DFT results

Rb4ZnCdPbSn (Cm, No. 8) by mBJ -> harmonic mean of the directional hole effective masses 1.351 m0
BaIr2GeP (I4mm, No. 107) by r²SCAN -> formation energy per atom -0.9 eV atom⁻¹
Cu3Sn2Pb (R32, No. 155) by LDA -> DOS near E_F (about ±0.4 eV) 0.341 states/eV per atom
Fr3NpCl6 (C2/m, No. 12) by r2SCAN+U -> magnetisation μ_0M 0.11 T